First-principles data

PBEsol run on Ba2AuO4 (I4/mmm) finished: electron-phonon-coupling-weighted log-average phonon energy = 32.5 meV, intrinsic London penetration depth = 59 nm, coherence length ξ of the defect-free superconductor = 1165 nm, electron–phonon coupling constant times mean square phonon energy = 723 meV²